Simulation summary

r2SCAN gives hexagonal Hf2Co12Si7 (P-6, no. 174) a Fermi-level density of states of 0.54 per eV per atom.
r2SCAN predicts that hexagonal Ta3Sb2S6 (P6_3/mcm, no. 193) has a Ta 5d projected DOS at the Fermi level (states/eV per Ta atom) of 0.76, a Sb 5s projected DOS at the Fermi level (states/eV per Sb atom) of 0.027, a Sb 5p projected DOS at the Fermi level (states/eV per Sb atom) of 0.21 and a S 3p projected DOS at the Fermi level (states/eV per S atom) of 0.097.